DFT results

We ran HSE06 on YCoIn (#12) (remark: doubtful: it relaxed to a cell whose proportions differ from the given one's by over 8%) and found that its formation energy per atom is -0.14 eV per atom. We ran r2SCAN+rVV10 with HSE06 band edges on the P21/m Nb2Se3(10-1)/Pnma SrCO3(101) contact (remark: this method failed a lab check: a barrier's change between two metals on one substrate) and found that its φBn is 3.81 eV and its φBp is 2.59 eV.